According to r2SCAN meta-GGA, MgPd7Cu4 (space group P-1, No. 2) has a mean Bader charge (Mg) of 1.61 e, a mean Bader charge (Pd) of -0.35 e and a mean Bader charge (Cu) of 0.20 e. At the r2SCAN+U level, a (001) slab of orthorhombic YFeO3 (outermost layer 2 O, subsurface O) shows an outer atoms move out from slab middle (O) of -0.20 Å. At the r2SCAN meta-GGA level, Mn2CoNi (space group P4/mmm, No. 123) shows an electrons per atom (filled shells, Mn 3d) of 5.7, a band centre from the Fermi level (filled shells, Mn 3d) of -2.11 eV, an electrons per atom (filled shells, Co 3d) of 7.9, a band centre from the Fermi level (filled shells, Co 3d) of -1.63 eV, an electrons per atom (filled shells, Ni 3d) of 8.8 and a band centre from the Fermi level (filled shells, Ni 3d) of -2.39 eV. At the r2SCAN+rVV10 level, F-43m InP(100) on I4/mmm Sr3Ti2O7(001) shows a work of separation of 0.74 J/m², a shortest distance across of 2.16 Å and an interface dipole of 2.48 eV. At the r2SCAN meta-GGA level, Ca2Mg2GeSi (space group P4mm, No. 99) shows an electron density of states mass of 0.64 m_e, an effective density of conduction states at 300 K of 1.3e+19 per cm³, a distance to the next conduction band of 0.09 eV, a hole mass of 0.33 m_e, a hole density of states mass of 1.9 m_e and an effective density of valence states at 300 K of 6.8e+19 per cm³. At the r2SCAN with the RPA's correction level, a neutral O vacancy defect in wolframite-type MgWO4 (space group P2/c, No. 13) shows an energy of a vacancy of O with the RPA's correction of 5.60 eV. At the r2SCAN meta-GGA level, La2Ga3Al5 (space group P-4m2) shows a states at the Fermi level per eV per atom of its element (La 5d) of 0.82, a states at the Fermi level per eV per atom of its element (La 4f) of 0.18, a states at the Fermi level per eV per atom of its element (Ga 4s) of 0.12, a states at the Fermi level per eV per atom of its element (Ga 4p) of 0.21 and a states at the Fermi level per eV per atom of its element (Al 3p) of 0.22. According to r2SCAN meta-GGA, TaFeNiAl (space group F-43m, No. 216) has a mean Bader charge (Ta) of 0.99 e, a mean Bader charge (Fe) of -1.28 e, a mean Bader charge (Ni) of -1.28 e and a mean Bader charge (Al) of 1.56 e. According to r2SCAN meta-GGA, NaLaTe2O6 (space group C2/c, No. 15) has a formation energy of -1.96 eV per atom. At the r2SCAN+rVV10 with HSE06 band edges level, N on Se's site in AgMg2AlSe4 (space group I-42m) (in the growth that favours it most) (remark: further charges may be stable) shows a formation energy with Fermi level in mid gap of 2.56 eV. According to r2SCAN+rVV10, PS2 (space group C2, No. 5) has an electrons per atom (filled shells, P 3p) of 2.9, an electrons per atom (filled shells, S 3p) of 4.3 and a band centre from the valence band top (filled shells, S 3p) of -3.25 eV. According to DFT (PBEsol), TaNb3BC3 (space group Cm, No. 8) has a bulk modulus of 295 GPa. At the r2SCAN + SOC level, V2Fe (space group I4/mmm) shows an orbital moments (spins along c, V) of -0.017 μB and an orbital moments (spins along a, V) of -0.018 μB. According to r2SCAN meta-GGA, PbHfSiO5 (space group C2/c, No. 15) (in the unit cell of CaHfSiO5) has a mean electron effective mass of 1.15 electron masses. According to r2SCAN+rVV10, RbPrS2 (space group R-3m, No. 166) has a quadrupole coupling size (S) of 0.139 MHz and a highest NQR line (S) of 0.069 MHz. At the r2SCAN+rVV10 level, TaN-ended ε-TaN-type TaN(0001) with a NiAl(110) overlayer shows a work of separation of 2.44 J/m², a work of adhesion (at most twice the metal's surface energy) of 2.44 J/m², a contact angle of 77 degrees and a spacing of 2.01 Å. According to r2SCAN + SOC, SrAs3 (space group C2/m, No. 12) (remark: The undoped crystal's own electrons and holes change the coefficient by 10 μV/K or more up to 10²⁰ per cm³ at 300 K, up to 10²⁰ at 600 K and up to 10²⁰ at 900 K, and the second set's often at heavier doping and lower temperature too. Those values, of which some even have their sign reversed, hang on the overlap, and on giving electrons and holes the same relaxation time. r2SCAN can close a real gap) has a undoped carriers of each sign (300 K) of 8.4e+19 per cm³, a undoped carriers of each sign (600 K) of 1.1e+20 per cm³ and a undoped carriers of each sign (900 K) of 1.6e+20 per cm³. According to r2SCAN meta-GGA, wurtzite GaN (space group P63mc, No. 186) (600 K) has a lattice thermal conductivity (a) of 100 W/(m K), a lattice thermal conductivity (b) of 100 W/(m K) and a lattice thermal conductivity (c) of 100 W/(m K). According to r2SCAN meta-GGA, Hf4AlAs (space group I422, No. 97) has a resistivity rise at 300 K of 0.35 % per K, a resistivity at 77 K of 5.8 μΩ cm, a resistivity of 8nm wire along best of three axes at 300 K of 39 μΩ cm, a current weighted mean free path at 300 K of 9.8 nm, a Drude lifetime at 300 K of 18 fs and an electronic thermal conductivity by Wiedemann Franz at 300 K of 23 W/(m K). At the r2SCAN meta-GGA level, Pd5Cu4Ga (space group P4/mmm, No. 123) shows a reflectance (450 nm) of 55 %, a reflectance (550 nm) of 61 %, a reflectance (633 nm) of 65 % and a reflectance (650 nm) of 66 %. According to r2SCAN meta-GGA, B5C38N5 (space group Cm) has a bulk modulus of 142 GPa. At the r2SCAN meta-GGA level, InZr2S4 (space group P2/m) shows a computed band gap of 0.00 eV. According to HSE06 + SOC, electrons in Lu3TaO7 (space group P-1) has a highest power factor over relaxation time (300 K) of 9.4 ×10¹⁰ W/(m K² s), a highest power factor over relaxation time (600 K) of 17 ×10¹⁰ W/(m K² s) and a highest power factor over relaxation time (900 K) of 23 ×10¹⁰ W/(m K² s). According to SevenNet-l3i5 (machine-learned potential), MgAl2GeO6 (space group R3, No. 146) (remark: without LO-TO splitting) has a highest zone-center phonon frequency of 704 cm⁻¹. At the r2SCAN meta-GGA level, Pt2InSn (space group P-6m2, No. 187) shows an electrons per atom (filled shells, Pt 5d) of 9.0, a band centre from the Fermi level (filled shells, Pt 5d) of -3.53 eV, an electrons per atom (filled shells, In 5s) of 1.2, a band centre from the Fermi level (filled shells, In 5s) of -5.79 eV, an electrons per atom (filled shells, In 5p) of 1.9 and a band centre from the Fermi level (filled shells, In 5p) of -3.69 eV. At the r2SCAN meta-GGA level, a largely disordered Ni3Hf gate electrode on HfSiO4, with 7 O/nm² at the interface (remark: a learned potential made the glass; this method failed its lab check) shows an effective work function of 4.491 eV. At the r2SCAN with HSE06 band edges level, an O vacancy defect in BaTe2O6 (space group Cmcm, No. 63) (16h position, fractional coordinates 0.24, 0.11, 0.04) (remark: further charges may be stable) shows a transition level above valence band (+2/0) of 1.51 eV, a transition level below conduction band (+2/0) of 1.82 eV, a transition level above valence band (0/-2) of 2.13 eV and a transition level below conduction band (0/-2) of 1.20 eV. At the HSE06 hybrid DFT level, TiTaS3 (space group P21/m, No. 11) shows a computed band gap of 0.00 eV. According to HISS, a (110) slab of Pd3InSn2 (space group Cmcm, No. 63) (12.2 Å slab) has a work function of 4.40 eV. At the r2SCAN + SOC level, Ag2SiO3 (space group P212121, No. 19) (remark: The undoped crystal's own electrons and holes change the coefficient by 10 μV/K or more up to 10¹⁹ per cm³ at 900 K, and the second set's often at heavier doping and lower temperature too. Those values, of which some even have their sign reversed, hang on the gap, and on giving electrons and holes the same relaxation time. r2SCAN usually makes a gap too narrow. HSE06 gives these bands a gap of 2.00 eV) shows a undoped carriers of each sign (600 K) of 8.9e+15 per cm³ and a undoped carriers of each sign (900 K) of 4.4e+17 per cm³. At the DFT (PBEsol) level, Hf2TiMnAl3 (space group P6mm, No. 183) (under uniaxial strain of +2% in the [11-20] direction) shows a lowest optical phonon at the zone centre (negative if imaginary) of 109.2 cm⁻¹. According to r2SCAN+rVV10, PaSnSe3 (space group P21/m) has a nearest neighbours (Sn–Se) of 2.74 Å and a nearest neighbours (Pa–Se) of 2.85 Å.